First-principles data

| crystal | symmetry | system | functional | remark | result |
|---|---|---|---|---|---|
| CuKBr₂ | #63 | - | r2SCAN+rVV10 shifted to the HSE06 gap | - | direct absorption onset at α = 1 μm⁻¹ 3.22 eV; theoretical absorption edge offset above Eg 0.10 eV; direct absorption onset at α = 10 μm⁻¹ 4.45 eV; α at 589 nm (direct transitions only) 0.00 per μm; maximum theoretical PV efficiency for a 0.5-micrometer-thick absorber (direct absorption only) 2.6 % |
| PbInBaH | #156 | - | r2SCAN+rVV10 | - | me* in the ab plane 0.025 m0; electron mass parallel to the c-axis 0.37 m0 |
| Ru₆WSc₅ | #65 | - | r2SCAN meta-GGA | - | modulus of rigidity 85 GPa; elastic modulus (E) 220 GPa |
| In₇Pd₄La₃ | #12 | - | r2SCAN meta-GGA | - | mean atoms-in-molecules (AIM) charge on La 1.49 e; mean atoms-in-molecules (AIM) charge on Pd -1.06 e; mean atoms-in-molecules (AIM) charge on In -0.03 e |
| Au₂BaAs₄ | #70 | - | r2SCAN+rVV10 | - | distance to the convex hull 0.0 meV per atom; cohesive energy 3.66 eV per atom; density ρ 7.91 g/cc; spin-orbit-corrected formation energy per atom -0.494 eV per atom |
| KCs₂OI | #123 | - | DFT (PBEsol) | - | ΘD (elastic) 159.8 K |
| Ir₂Mg₂La | #139 | - | r2SCAN meta-GGA | - | orbital-resolved DOS at EF for La 5d (eV⁻¹ per La atom) 0.23; orbital-resolved DOS at EF for La 4f (eV⁻¹ per La atom) 0.029; orbital-resolved DOS at EF for Ir 5d (eV⁻¹ per Ir atom) 0.49 |
| Al₂Pt₂Ni₂MnTi | #115 | - | r2SCAN meta-GGA | - | atomic volume 14 Å³/atom |
| CoIrSrB₂ | #119 | - | r2SCAN meta-GGA | - | min. optical phonon freq. at Γ (imag. as negative) 103.3 cm-1 |
| ZnCd₂Se₃ | #44 | - | full matrix elements in PBEsol, on HSE06's bands | - | electron mobility μe (full matrix elements) 870 cm²/Vs |
| Al₂Cu₂PtIrZr₂ | #115 | - | r2SCAN meta-GGA | - | formation energy per atom -0.8 eV per atom |
| YTiF7 | P21/c | - | HSE06 hybrid DFT | - | theoretical electronic band gap 6.6 eV |
| ZnMg₃O₄ | #8 | Li-for-Zn substitution (Li_{Zn}) | DD-RSH-CAM | further charges may be stable | ε(0/−1) − Ev 2.60 eV; Ec − ε(0/−1) 3.80 eV |
| ThSrS₃ | #62 | - | HSE06 hybrid DFT | - | theoretical smallest direct gap 2.84 eV; theoretical E_gap with SO coupling 2.82 eV; theoretical minimum direct band gap with spin-orbit coupling 2.82 eV |
| Ga₃InCa₄ | #25 | - | r2SCAN meta-GGA | - | R(450 nm) 55 %; R(550 nm) 55 %; R(633 nm) 62 %; R(650 nm) 63 % |
| Ir₃TbB₂ | #191 | - | r2SCAN meta-GGA | - | perceptual lightness L* 79; color parameter b* 9; chroma (C*ab) 9 |